{"compound": "Nb2Ru5CuB2", "space_group": "P4/mbm", "method": "r²SCAN", "ε2^inter(0.5 eV)": 44, "ε2^inter(0.75 eV)": 38, "ε2^inter(1 eV)": 32, "ε2^inter(1.25 eV)": 28, "ε2^inter(1.5 eV)": 36, "ε2^inter(2 eV)": 32}
{"compound": "monoclinic platinum monogermanide (PtGe)", "space_group": "C2/m", "system": "P = 2 GPa", "method": "LAK", "N(E) within ~0.2 eV of EF [states/eV per atom]": 0.377}
{"compound": "tetragonal Nb6VZn", "space_group": "I4/mmm", "method": "PET-OMat-S (machine-learned potential)", "elastic stiffness constant C44 [GPa]": 8.44, "ν (Hill average)": 0.448, "longitudinal sound velocity vl (polycrystalline) [km/s]": 4.700, "vt (polycrystal) [km/s]": 1.442, "Debye characteristic temperature from elastic data [K]": 188.9}
{"compound": "cubic Ag3KSe4Sn", "space_group": "P-43m", "method": "evGW@r2SCAN", "calculated direct band gap [eV]": 2.484}